Calculated properties

When NiCuIn4 (I4/mcm) is calculated with r2SCAN meta-GGA, the average volume per atom is 19.3 Å³/atom. When trinickel tetraselenide (#2) is calculated with r2SCAN meta-GGA, the largest sphere-integrated spin magnetisation is 0.89 Bohr magnetons. We ran r2SCAN meta-GGA on PdAg (C2/m) and found that its elastic stiffness constant C$_{44}$ is 60.0 GPa, its elastic stiffness constant C$_{55}$ is 49.7 GPa, its elastic stiffness constant C$_{66}$ is 36.1 GPa, its elastic stiffness constant C$_{15}$ is 9.8 GPa, its elastic stiffness constant C$_{25}$ is 14.7 GPa and its elastic stiffness constant C$_{35}$ is -23.9 GPa. When the (210) facet of gallium niobium oxide (GaNb$_3$O$_9$) (#26) is calculated with r2SCAN meta-GGA, the specific surface energy is 0.82 J m-2.